DFT results

r²SCAN+rVV10 run on Ca2La2Sb2N (I4/mmm, No. 139) finished: single-crystal elastic constant C11 = 123 GPa, single-crystal elastic constant C12 = 34.6 GPa, single-crystal elastic constant C13 = 32.0 GPa, single-crystal elastic constant C33 = 135 GPa, single-crystal elastic constant C44 = 25.2 GPa, single-crystal elastic constant C66 = 59.1 GPa
DFT-r2SCAN run on TmPtSi (Pnma, No. 62), (100)-oriented surface, outermost layer 2 Tm, subsurface Si finished: E_vac − E_F = 3.34 eV
DFT-r2SCAN run on SrZnOS (Pnma, No. 62) finished: electron m* (∥ b) = 0.24 m₀, m_e* along c = 0.30 m₀, electron m* (∥ a) = 0.40 m₀
r²SCAN+rVV10 run on Y4NiTe3 (Cmmm, No. 65) finished: magnitude of m_s(Ni) with SOC = 0.23 Bohr magnetons